* InSbS3 [Cmc21, No. 36]: r²SCAN+D3(BJ) unit-cell volume (20 atoms) 474.2 Å³
* PbZr3O2 [Pc, No. 7]: r²SCAN+rVV10 unit-cell volume 1036 Å³, number of formula units Z 10
* Y2ZrC2Cl2 [R-3m, No. 166]: DFT-PBE unit-cell volume (hexagonal axes) 428.2 Å³, number of atoms in the cell 21
* Ga2Al4PAs5 [P3m1, No. 156]: GFN1-xTB (tight binding) unit-cell volume (12 atoms) 267.3 Å³
* LiSr2AgO4 [P4/mmm, No. 123]: DFT-PBEsol unit-cell volume (8 atoms) 108.7 Å³, volume per atom 13.59 Å³
* TiOF [P21/c, No. 14]: r²SCAN+D4 unit-cell volume 136.8 Å³, number of formula units Z 4
* rock-salt SnC: DFT-PBE unit-cell volume (8 atoms) 110.6 Å³
* Be2Br3I [Cm, No. 8]: HSE06+D3 unit-cell volume 374.5 Å³, number of formula units Z 2, volume per atom 31.21 Å³
* Ba2InAlO5 [I4/mmm, No. 139]: DFT-HSE06 unit-cell volume 1104 Å³, number of formula units Z 8
* AgAuSiSe3 [Cc, No. 9]: r²SCAN+rVV10 unit-cell volume 583.0 Å³, number of formula units Z 4
* Er2MgS4 [Fd-3m]: r²SCAN+rVV10 unit-cell volume (56 atoms) 1332 Å³
* NbSTe [P3m1, No. 156]: rVV10 unit-cell volume 145.4 Å³, number of formula units Z 2
* Al2Ni [P-3m1, No. 164]: DFT (LDA) unit-cell volume (Z = 1) 39.48 Å³
* Cs2NaNbOBr5 [I4mm, No. 107]: SevenNet-0 (machine-learned potential) unit-cell volume 667.6 Å³, number of atoms in the cell 20, volume per atom 33.38 Å³
* Co2Cu2Al [Imm2]: DFT-PBEsol unit-cell volume 113.4 Å³, number of atoms in the cell 10
* InGa2AlSb4 [R3m, No. 160]: DFT-PBEsol unit-cell volume (hexagonal axes) 726.0 Å³, number of formula units Z 3, volume per atom 30.25 Å³
* B2 IrAl: MACE-MPA-0 (machine-learned potential) unit-cell volume (Z = 1) 27.26 Å³
* Rb2Te [P63/mmc, No. 194]: DFT (LDA) unit-cell volume 228.7 Å³, number of formula units Z 2
* TiSiO4 [I41/amd, No. 141]: WC unit-cell volume 233.2 Å³, number of formula units Z 4
* Hf3Ti3C5O [Cm, No. 8]: DFT-r2SCAN unit-cell volume 271.2 Å³, number of formula units Z 2
* PrDyO2Te [P4/nmm, No. 129]: DFT-r2SCAN unit-cell volume (10 atoms) 204.6 Å³
* MgH2CdO2Cl2 [P3m1, No. 156]: rev-vdW-DF2 unit-cell volume 112.2 Å³, number of formula units Z 1, volume per atom 14.02 Å³
* SnSi4 [C2/m, No. 12]: DFT-r2SCAN unit-cell volume 454.0 Å³, number of formula units Z 4
* CuPt-ordered GaAlAs2 [R3m]: DFT-PBEsol unit-cell volume (hexagonal axes) 273.7 Å³, number of formula units Z 3
* Si-XII: GFN1-xTB (tight binding) unit-cell volume (hexagonal axes, 24 atoms) 477.3 Å³
* ZrSe2I2 [C2/m, No. 12]: DFT (LDA) unit-cell volume (20 atoms) 619.1 Å³, volume per atom 30.95 Å³
* Zr36Ge17BiN18 [P-6m2, No. 187]: DFT-r2SCAN unit-cell volume (72 atoms) 1151 Å³, volume per atom 15.98 Å³
* Sn2NF4Br [Pmmm, No. 47]: DFT-PBEsol unit-cell volume 169.2 Å³, number of atoms in the cell 8
* RbAg2Zn2Br7 [R32, No. 155]: r²SCAN+rVV10 unit-cell volume (hexagonal axes, Z = 3) 1499 Å³, volume per atom 41.64 Å³
* ZrHf2Al4 [I4/mmm, No. 139]: AM05 unit-cell volume 260.9 Å³, number of atoms in the cell 14
* Pd3Cu [Pmmm, No. 47]: AM05 unit-cell volume (Z = 1) 55.18 Å³
* ordered Ge0.5Si0.5O2 [Cmmm, No. 65]: PET-OMat-S+D3(BJ) (machine-learned potential) unit-cell volume (12 atoms) 104.6 Å³